double perovskite Ba2CaTeO6, conduction electrons | HSE06+SOC | (S²σ/τ)_max at T = 300 K 2.7 ×10¹⁰ W/(m K² s) | (S²σ/τ)_max at T = 600 K 7.3 ×10¹⁰ W/(m K² s) | (S²σ/τ)_max at T = 900 K 13 ×10¹⁰ W/(m K² s)
Tl2VF6 (Immm) | r2SCAN+U | modulus of the V atomic spin moment with SO coupling 0.79 Bohr magnetons | total ms (with SOC) 1.00 μB per formula unit
cubic ZrFe4Sn (F-43m) | r2SCAN | ħω_p (intraband, unscreened) 2.32 eV | energy of the lowest-lying plasmon 17.37 eV | negative of the ratio of the real to the imaginary part of the permittivity at 633 nm 0.10 | solar absorptivity of the opaque material 41 % | visible light transmission (VLT) through a 10 nm film 18 % | average interband ε₂ between 800 and 2500 nm 39
orthorhombic HgZnAsI (Pna21) | r2SCAN+rVV10 | magnetic moment 0.0 μ_B/atom
monoclinic CuPSe4 (C2/c) | r2SCAN | electronic band gap at the r2SCAN level without SOC 0.75 eV
F-43m ZnTe(110) on Pnma BaCu2Se2(001) | r2SCAN+rVV10 | ideal work of separation 0.54 J m⁻² | shortest interatomic distance across the interface 2.50 Å | interfacial dipole shift -0.68 eV
monoclinic Ti4PtIn (C2/m) | r2SCAN | ħω_p (intraband, unscreened) 3.51 eV | lowest bare plasma energy over all polarisations 2.33 eV | energy of the lowest-lying plasmon 14.75 eV | negative of the ratio of the real to the imaginary part of the permittivity at 633 nm 0.00 | solar absorptivity of the opaque material 42 % | visible light transmission (VLT) through a 10 nm film 22 %
cubic CdHe2HfF6 (Fm-3m) | PBEsol | Poisson's ratio (Voigt–Reuss–Hill average) 0.356
triclinic C6H5Cl3KNO5Ru (P-1) | r2SCAN+rVV10 | electron effective mass me* at 15° from a 44 m₀
(110) cubic Ni3Al7 surface (Im-3m), a half-occupied layer of Al termination above Ni | r2SCAN | outward shift δz of outer Al atoms with respect to mid-slab -0.45 Å
orthorhombic PdGeTe (Pmn21) | optPBE-vdW | ΔHf -0.3 eV per atom
orthorhombic Hf2CrN3 (Immm) | PET-OMat-S (machine-learned potential) | ΔHf -1.3 eV per atom
rhombohedral ThSc2 (R-3m) | r2SCAN | electric field gradient (EFG) Vzz at thorium nuclei -4.55 ×10²¹ V/m² | asymmetry parameter of the electric field gradient at Th 0.00 | Th quadrupolar coupling magnitude 342 MHz | frequency of the uppermost Th NQR line 103 MHz | electric field gradient (EFG) Vzz at scandium nuclei 1.54 ×10²¹ V/m² | asymmetry parameter of the electric field gradient at Sc 0.00
BaY2F8 (I-42m) | r2SCAN | in-plane (ab) hole effective mass 45 m₀
trigonal BAl3SbAs3 (P3m1) | TASK | N(E) within ~0.2 eV of EF 0.045 states/eV per atom
orthorhombic NbCoB3 (Cmcm) | PBEsol | magnetic moment 0.0 μ_B/atom
orthorhombic BeGeN2 (Pna21), V_Ge defect | HSE06 (remark: further charges may be stable) | (+/0) charge transition level above the VBM 1.79 eV | donor ionization energy (+/0) 3.24 eV | acceptor ionization energy (0/-) 2.23 eV | (0/-) charge transition level below the CBM 2.79 eV | (-/2-) charge transition level above the VBM 2.50 eV | (-/2-) charge transition level below the CBM 2.53 eV
cubic Co2ZrIn (Fm-3m) | r2SCAN | intraband plasma frequency 3.72 eV | Fermi velocity vF (rms) 5.48 ×10⁵ m/s | electrical resistivity times electron MFP 20.0 ×10⁻¹⁶ Ω m²
Sr2La2CuTi3O12 (P4/mmm) | r2SCAN | distance to the convex hull 37 meV atom⁻¹ | cohesive energy per atom 6.41 eV per atom | calculated density 5.60 g/cm^3
huntite (CaMg3(CO3)4), Mn_Mg defect, in the growth that favours it most | r2SCAN with HSE06 band edges | E_form at the VBM (q = +2) -2.99 eV | E_form at the VBM (q = +1) -2.08 eV | E_form at the VBM (q = 0) 0.02 eV | E_form at the VBM (q = -1) 6.26 eV
NiAs-type PtSn | LDA | N(E) within ~0.2 eV of EF 0.357 states/eV per atom | Fermi velocity averaged over the Fermi surface 9.814 10⁵ m/s
(01-12) rhombohedral Ca3ScAl8 surface (R3m), 2 Ca termination above 2 Al and, on the other side, 6 Al termination above CaSc | r2SCAN | averaged surface energy E_surf 1.05 J m⁻² | azimuthally averaged mean surface stress (tensile > 0) 1.5 N/m
orthorhombic Cs2Se2 (Pbam) | r2SCAN+rVV10 | smallest selenium–selenium separation d_min 2.41 Å | distance between the nearest cesium and selenium atoms 3.58 Å
orthorhombic MgRuIn (Amm2) | r2SCAN+D3(BJ)-ATM | ΔHf -0.1 eV per atom